First-principles data

With HSE12, we obtain for a 2D sheet of hafnium disulfide [R-3m] (2 ML) a surface electron affinity χ of 4.90 eV.

With r2SCAN meta-GGA, we obtain for DyIn5Rh [P4/mmm] an imaginary part of the interband dielectric function at 0.5 eV of 33, an imaginary part of the interband dielectric function at 0.75 eV of 32, an imaginary part of the interband dielectric function at 1 eV of 30, an imaginary part of the interband dielectric function at 1.25 eV of 25, an imaginary part of the interband dielectric function at 1.5 eV of 26 and an imaginary part of the interband dielectric function at 2 eV of 25.

With r²SCAN + SOC, we obtain for CuCrV4O12 [C2] a spin-only magnetisation of 0.15 T.

Calculations on SRO (110) [Cm] (Sr-terminated, with O and Sr beneath, from the bulk band edges) with HSE06 hybrid DFT yield a surface electron affinity χ of 2.15 eV.

With HSE06 hybrid DFT, we obtain for AsB2P [Pca2_1] a theoretical band gap of 1.97 eV.

With GGA-PBEsol, we obtain for AlC2NaO6 [R-3] (compare: mixture) a volume V from the PBE functional revised for solids (PBEsol) of 9.80 Å^3/atom and a PBEsol formation energy of -2.003 eV atom⁻¹.

Calculations on As2CV4 [Pbam] with r2SCAN meta-GGA yield a Vzz at the C nucleus of -0.58 ×10²¹ V/m², an electric field gradient asymmetry η at the carbon nucleus of 0.72, a Vzz at the As nucleus of -8.27 ×10²¹ V/m², an electric field gradient asymmetry η at the arsenic nucleus of 0.70, an As quadrupolar coupling magnitude of 62.2 MHz and a highest As NQR frequency of 33.5 MHz.

Calculations on Au3ZnGa2 [Pmmn] with r2SCAN meta-GGA yield a nearest-neighbour bond length d(Au–Ga) of 2.59 angstrom and a nearest-neighbour bond length d(Au–Zn) of 2.60 angstrom.

With GGA-PBEsol, we obtain for Nb4Ni5RuTi2 [I4mm] (remark: doubtful: the cell and its end members may not have kept one structure) an energy relative to the composition-weighted average of TiNb2Ru3 and TiNb2Ni3 in their P4/mmm forms of -0.999 meV per atom.

Calculations on BC2Y2 [I4/mmm] with r2SCAN meta-GGA yield an enthalpy of formation of -0.59 eV atom⁻¹.

With r2SCAN meta-GGA, we obtain for AlCaPt [Pnma] a PDOS(EF) of calcium 3d orbitals per eV per atom of Ca of 0.29, a PDOS(EF) of platinum 5d orbitals per eV per atom of Pt of 0.19 and a PDOS(EF) of aluminum 3p orbitals per eV per atom of Al of 0.55.

Calculations on CsGaS2-mC16 with r²SCAN+rVV10 (remark: without LO-TO splitting) yield an ω_max(Γ) of 393 cm-1.

With r²SCAN+U, we obtain for monoclinic tungsten dioxide a modulus of rigidity (G) of 105 GPa and an E of 275 GPa.

Calculations on Bi3In3Y10 [P-62m] with r²SCAN+rVV10 yield an incompressibility of 63 GPa.

Calculations on CaCuLaSi3 [Fmmm] with r2SCAN meta-GGA yield a C_abs/V of a small sphere in water (400–700 nm) of 12 μm²/μm³ and a C_abs/V of a small sphere in water (700–1350 nm) of 6.6 μm²/μm³.

Calculations on EuPdGe3 [I4mm] with r2SCAN meta-GGA yield a PDOS(EF) of europium 5d orbitals per eV per atom of Eu of 0.24, a PDOS(EF) of europium 4f orbitals per eV per atom of Eu of 0.49, a PDOS(EF) of palladium 4d orbitals per eV per atom of Pd of 0.18, a PDOS(EF) of germanium 4s orbitals per eV per atom of Ge of 0.052 and a PDOS(EF) of germanium 4p orbitals per eV per atom of Ge of 0.30.